DFT results

r2SCAN meta-GGA gives K3TmOs2O9 [P-3m1] a heat of formation of -1.95 eV per atom.
GGA-PBEsol gives BrIP2Sr4 [R-3m, rhombohedral] a V/N of 32.0 Å^3/atom.
r2SCAN meta-GGA predicts that UMn6Ge6 [Immm] has a calculated Eg of 0.00 eV.
r2SCAN meta-GGA predicts that BaF5In [C2/c, monoclinic] has a Bader volume averaged over Ba sites of 25.6 Å^3, a Bader volume averaged over In sites of 11.4 Å^3 and a Bader volume averaged over F sites of 17.7 Å^3.
rVV10 predicts that AuBrS2 [C222_1, orthorhombic] has a lowest ω_opt(Γ) (< 0 if imaginary) of 34.29 1/cm.
r2SCAN+U gives K2NiF4-type MnO4Sr2 (remark: without LO-TO splitting) a highest optical phonon frequency at Γ of 531 1/cm.
r2SCAN+U gives Sm2NiMnO6 [P21/c] a percent change in lattice parameter a per 1% change in volume of 0.27, a per cent change in b-axis length for a unit-cell volume change of 1 per cent of 0.43 and a % change in c per 1% change in cell volume of 0.28.
r2SCAN, against HSE06's band edges predicts that Sb on Si's site in MgCdSi2P4 [I-4] has a donor level below the CBM of 0.24 eV, a depth ΔE of the deepest defect level from the closer of Ec and Ev of 0.24 eV and a classical carrier capture barrier ΔEb of 2.11 eV.
r2SCAN+rVV10 gives P63/mmc WSe2(0001) on R-3 MgPSe3(0001) an interface separation energy of 0.28 J m-2, a shortest nearest-neighbour distance across the interface of 3.63 Å and an interfacial dipole energy of 0.00 eV.
rSCAN predicts that CuNiRhZr [Pmmm, orthorhombic] (ε = +4.5% along [001], all other strain components zero) has a near-Fermi-level density of states (DOS, window half-width ≈ 0.2 eV) of 0.230 states/eV per atom and a Fermi-surface average of vF of 3.600 10⁵ m/s.
r2SCAN+DMFT at 600 K with a fixed double counting, paramagnetic gives InNi2Ti2 [P4/mbm, tetragonal] (double counting: fixed, bands: r2scan, kelvin: 600) a PM-state E_gap (DMFT) of 0.0 eV, a DMFT mass enhancement of 1.18, a linear specific-heat coefficient γ (DMFT, per f.u.) of 6.9 mJ/(mol K²), a largest long-lived local moment along one axis in paramagnetic DMFT of 0.11 μB and a largest equal-time local moment ⟨m_z²⟩^(1/2) from dynamical mean-field theory (DMFT) of 1.59 μB.
r2SCAN meta-GGA predicts that As2EuRh2 [I4/mmm, tetragonal] has a N(EF) of 0.52 per eV per atom.